Formula, Symmetry, Method, Remark, Result
CrRu2Ga, Fm-3m, TM, -, volume of the conventional unit cell (16 atoms) 209.6 Å³
MgAg2PbS4, P-42m, DFT-PBEsol, -, unit cell volume 191.8 Å³; number of formula units Z 1; volume per atom 23.97 Å³
AgCuAl, I4mm, MACE-MPA-0 (machine-learned potential), -, cell volume V (Z = 2) 88.35 Å³; volume per atom 14.72 Å³
CdNbPt2, P4/mmm, DFT-HSE06, -, unit cell volume (4 atoms) 66.19 Å³; volume per atom 16.55 Å³
C2H8CdI2N4Te2, P2_1/c, HSE06+D3, -, cell volume V 1402 Å³; number of formula units Z 4
Sc2Nb5Ga3Al20, Cmmm, DFT-r2SCAN, -, unit cell volume (Z = 2) 969.0 Å³
SrCdSb2, P4/nmm, SG4, -, volume of the conventional unit cell (Z = 2) 224.6 Å³; volume per atom 28.07 Å³
Li2Na2SeTe, P4mm, DFT-r2SCAN, -, volume of the unit cell (6 atoms) 145.2 Å³; volume per atom 24.20 Å³
Sr2AuP, R3m, DFT-r2SCAN, -, "unit cell volume (hexagonal axes, 12 atoms) 382.3 Å³"
Sc2PtGa, P4/mmm, DFT-PBEsol, -, unit-cell volume 70.94 Å³; number of atoms in the cell 4
Cs2BaTa2O7, I4/mmm, DFT-r2SCAN, -, unit-cell volume (Z = 2) 396.7 Å³
HgIn2O4, Fd-3m, BEEF-vdW, -, volume of the unit cell 847.7 Å³; number of atoms in the cell 56
NaBr2F, P4/mmm, PET-MAD-S 1.6 (machine-learned potential), -, volume of the conventional unit cell (4 atoms) 95.13 Å³
Sc2HfIr2, P-3m1, BLYP, -, unit cell volume 102.8 Å³; number of atoms in the cell 5
MgZr4Ru5, P4/mmm, DFT-r2SCAN, -, unit cell volume (Z = 1) 169.0 Å³
BaIr4Al5, P4/nmm, r²SCAN+rVV10, -, conventional cell volume (20 atoms) 376.4 Å³
ThZr2Pd, Cmcm, DFT-r2SCAN, -, unit cell volume (16 atoms) 376.3 Å³
SnS2O6, P-3m1, optB88-vdW, -, unit cell volume 135.5 Å³; number of formula units Z 1
SiGe, Cm, DFT-PBEsol, -, volume of the conventional unit cell 554.3 Å³; number of formula units Z 12
AlAsO4, C222_1, DFT (LDA), -, conventional cell volume (Z = 4) 339.6 Å³
Zr2TiZn, P4/mmm, PET-MAD-S 1.6 (machine-learned potential), doubtful: it relaxed to a cell whose proportions differ from the given one's by over 8%, cell volume V 78.29 Å³; number of atoms in the cell 4
SrLuAuS3, Cmcm, MACE-MPA-0 (machine-learned potential), -, unit cell volume (Z = 4) 534.5 Å³
HfTiP2, P-6m2, DFT-r2SCAN, -, unit-cell volume 133.8 Å³; number of atoms in the cell 8; volume per atom 16.73 Å³
ScHf5Ru4, P4/mmm, DFT-r2SCAN, -, cell volume 181.1 Å³; number of atoms in the cell 10
Hf2CoNi3Si4, Cm, PET-OMat-S (machine-learned potential), -, unit cell volume (20 atoms) 269.9 Å³; volume per atom 13.49 Å³
Zn2ZrO4, Imma, DFT-r2SCAN, -, unit cell volume 331.5 Å³; number of formula units Z 4
InP, -, PET-OMat-S+D3(BJ) (machine-learned potential), -, volume of the unit cell 204.6 Å³; number of formula units Z 4; volume per atom 25.57 Å³
Heusler FeCo2Ge, Fm-3m, DFT-HSE06, -, cell volume 187.0 Å³; number of formula units Z 4; volume per atom 11.69 Å³
MgHgTeSe, Pm, DFT-r2SCAN, -, volume of the unit cell (8 atoms) 248.9 Å³
InGaS2Te, Cc, r²SCAN+D3(BJ), -, unit cell volume (Z = 4) 558.4 Å³
Ta2NbWCo8, P-4m2, vdW-DF3-opt1, -, volume of the conventional unit cell 145.1 Å³; number of formula units Z 1
Ca2Sn3O8, C2/m, r²SCAN+rVV10, -, unit-cell volume (Z = 2) 356.7 Å³